First-principles data

With r2SCAN+rVV10, we obtain for the cubic gallium arsenide (110)/cubic strontium sulfide (100) interface a work of separation per unit area of 0.338 J m⁻², a d_min (film–substrate) of 2.38 Å and an interface dipole barrier of 1.25 eV. Calculations on the orthorhombic MgTe2O5(110)/cubic cuprous oxide (110) interface, coincidence cell 2 with r2SCAN+rVV10 yield a work of separation per unit area of 0.865 J m⁻², a d_min (film–substrate) of 1.90 Å and an interface dipole barrier of 0.638 eV. Calculations on antimony(0001)/diamond-type carbon(001) with r2SCAN+rVV10 (remark: this method failed its lab check) yield an interface separation energy of 1.45 J m⁻², a W_adh (upper limit 2 × metal surface energy) of 0.60 J m⁻² and a wetting angle of 0 degrees. Experiment gives Sb on C (diamond) a work of adhesion of 0.18 J/m² (liquid metal, contact angle). Calculations on the cubic CsHgF3(110)/tetragonal copper indium diselenide (110) interface with r2SCAN+rVV10 yield a work of separation per unit area of 0.805 J m⁻², a d_min (film–substrate) of 2.09 Å and an interface dipole barrier of 0.236 eV. With r2SCAN+rVV10, we obtain for the tetragonal Ta4N5(100)/rhombohedral RbSmSe2(11-20) interface (remark: this method failed a lab check: work of separation) a work of separation per unit area of 1.09 J m⁻². Calculations on the cubic calcium fluoride (111)/rhombohedral cadmium chloride (0001) interface with r2SCAN+rVV10 yield a work of separation per unit area of 0.296 J m⁻², a d_min (film–substrate) of 3.18 Å and an interface dipole barrier of 0.218 eV. Calculations on the orthorhombic Ba2ZnAs2(110)/rhombohedral yttrium oxyfluoride (0001) interface with r2SCAN+rVV10 yield a work of separation per unit area of 0.29 J m⁻², a d_min (film–substrate) of 2.76 Å and an interface dipole barrier of -0.25 eV. Calculations on C2/m Hf2Te(100) on Pm-3m YPd3(111) with r2SCAN+rVV10 yield a work of separation per unit area of 2.41 J m⁻², a d_min (film–substrate) of 2.66 Å and a ΔΦ (Hf2Te relative to YPd3) of -0.10 eV. With r2SCAN+rVV10, we obtain for the trigonal SrMg2As2(0001)/titanium dioxide (100) (P42/mnm) interface a work of separation per unit area of 0.718 J m⁻², a d_min (film–substrate) of 2.04 Å and an interface dipole barrier of -1.26 eV. With r2SCAN+rVV10, we obtain for CoAl(110) on Co-ended CoSi(111) (FeSi structure) an interface separation energy of 3.37 J m⁻², a W_adh (upper limit 2 × metal surface energy) of 3.37 J m⁻², a wetting angle of 75 degrees and an interfacial spacing d of 1.65 Å. Calculations on the trigonal tantalum hemicarbide (0001)/trigonal calcium magnesium nitride (0001) interface with r2SCAN+rVV10 (remark: this method failed a lab check: work of separation) yield a work of separation per unit area of 1.33 J m⁻². With r2SCAN+rVV10, we obtain for the cubic iron monosilicide (110)/cubic gallium antimonide (110) interface a work of separation per unit area of 2.11 J m⁻², a d_min (film–substrate) of 2.42 Å and an interface dipole barrier of 1.04 eV. Calculations on CuPd(110)/lithium oxide (111) with r2SCAN+rVV10 (remark: this method failed a lab check: a work of adhesion's change between two substrates) yield an interface separation energy of 0.83 J m⁻², a W_adh (upper limit 2 × metal surface energy) of 0.83 J m⁻² and a wetting angle of 125 degrees. Calculations on the cubic aluminum(111)/hexagonal YCo5(0001) interface with r2SCAN+rVV10 yield a work of separation per unit area of 4.66 J m⁻², a d_min (film–substrate) of 2.45 Å and a ΔΦ (Al relative to YCo5) of -0.385 eV. With r2SCAN+rVV10, we obtain for the trigonal SrMg2Bi2(0001)/cubic hafnium oxide (111) interface a work of separation per unit area of 0.75 J m⁻², a d_min (film–substrate) of 1.99 Å and an interface dipole barrier of 0.31 eV. With r2SCAN+rVV10, we obtain for the cubic barium fluoride (111)/tetragonal barium triselenide (100) interface a work of separation per unit area of 0.507 J m⁻², a d_min (film–substrate) of 2.52 Å and an interface dipole barrier of -0.952 eV. Calculations on gold(001)/Sc-terminated scandium diboride (0001) with r2SCAN+rVV10 yield an interface separation energy of 4.02 J m⁻², a W_adh (upper limit 2 × metal surface energy) of 2.79 J m⁻², a wetting angle of 0 degrees and an interfacial spacing d of 2.25 Å. With r2SCAN+rVV10, we obtain for the rhombohedral RbNdS2(10-14)/triclinic In4Sn3O12(001) interface a work of separation per unit area of 1.50 J m⁻², a d_min (film–substrate) of 2.33 Å and an interface dipole barrier of -1.48 eV. Calculations on the tetragonal bismuth oxychloride (001)/rhombohedral RbYS2(11-20) interface with r2SCAN+rVV10 yield a work of separation per unit area of 0.329 J m⁻², a d_min (film–substrate) of 2.90 Å and an interface dipole barrier of 0.393 eV. With r2SCAN+rVV10, we obtain for thallium(0001)/hafnium silicate (101) (remark: this method failed a lab check: a work of adhesion's change between two substrates) an interface separation energy of 0.73 J m⁻², a W_adh (upper limit 2 × metal surface energy) of 0.73 J m⁻² and a wetting angle of 56 degrees. Calculations on the tetragonal indium(101)/cubic actinium(111) interface, coincidence cell 3 with r2SCAN+rVV10 yield a work of separation per unit area of 1.74 J m⁻², a d_min (film–substrate) of 3.31 Å and a ΔΦ (In relative to Ac) of 0.903 eV. With r2SCAN+rVV10, we obtain for the tetragonal lead titanate (210)/tetragonal magnesium silicon arsenide (001) interface a work of separation per unit area of 1.34 J m⁻², a d_min (film–substrate) of 1.88 Å and an interface dipole barrier of -0.854 eV. Calculations on the cubic rubidium iodide (100)/cubic silicon(110) interface, coincidence cell 2 with r2SCAN+rVV10 yield a work of separation per unit area of 0.288 J m⁻², a d_min (film–substrate) of 2.65 Å and an interface dipole barrier of -1.52 eV. With r2SCAN+rVV10, we obtain for P63/mmc Mg(0001) on Fm-3m Th(111) a work of separation per unit area of 1.59 J m⁻², a d_min (film–substrate) of 3.22 Å and a ΔΦ (Mg relative to Th) of 0.296 eV. With r2SCAN+rVV10, we obtain for the cubic SrPd2(111)/monoclinic indium germanate (110) interface (remark: this method failed a lab check: work of separation) a work of separation per unit area of 1.75 J m⁻². With r2SCAN+rVV10, we obtain for the cubic boron arsenide (110)/trigonal BaMg2Sb2(0001) interface a work of separation per unit area of 0.48 J m⁻², a d_min (film–substrate) of 2.24 Å and an interface dipole barrier of 1.42 eV. Calculations on the tetragonal InGaP2(100) [zincblende (110)]/tetragonal InGaAs2(112) [zincblende (110)] interface, coincidence cell 3 with r2SCAN+rVV10 yield a work of separation per unit interface area of 1.69 J m⁻², a closest approach of atoms across the junction of 2.39 Å and an interface dipole potential step of 0.27 eV. Calculations on the tetragonal indium(101)/hexagonal tungsten diselenide (0001) interface with r2SCAN+rVV10 (remark: this method failed a lab check: work of separation) yield a work of separation per unit area of 0.39 J m⁻². With r2SCAN+rVV10, we obtain for the cubic ZrIr3(111)/trigonal Ba5Ta4O15(0001) interface (remark: this method failed a lab check: work of separation) a work of separation per unit area of 1.28 J m⁻². Calculations on the tetragonal silver aluminum sulfide (101)/tetragonal zinc germanium phosphide (101) interface, coincidence cell 3 with r2SCAN+rVV10 yield a work of separation per unit interface area of 1.24 J m⁻², a closest approach of atoms across the junction of 2.24 Å and an interface dipole potential step of 0.69 eV. With r2SCAN+rVV10, we obtain for I4mm BaSrTi2O6(100) [perovskite (110)] on F-43m CdTe(110) a work of separation per unit area of 0.576 J m⁻², a d_min (film–substrate) of 2.23 Å and an interface dipole barrier of -0.755 eV. Calculations on the titanium dioxide (112) (I41/amd)/tetragonal silver tetrafluoroaurate (100) interface with r2SCAN+rVV10 yield a work of separation per unit area of 0.612 J m⁻², a d_min (film–substrate) of 2.15 Å and an interface dipole barrier of 0.756 eV.